DFT results

| compound | symmetry | functional | remark | result |
|---|---|---|---|---|
| monoclinic Br1 O1 Pa1 | C2/m | HSE06 | - | computed least direct gap 1.06 eV |
| orthorhombic Cs2 Li1 Se4 Ta1 | Fddd | r2SCAN+rVV10 | - | computed least direct gap 2.48 eV; computed band gap with spin-orbit coupling 2.42 eV |
| monoclinic In2(C2O4)3·6H2O | P2_1/c | HSE06 | - | computed least direct gap 5.52 eV; computed band gap with spin-orbit coupling 5.49 eV |
| monoclinic Ge2 Na1 O6 Tm1 | C2/c | HSE06 | 4f levels left out | computed least direct gap 5.46 eV |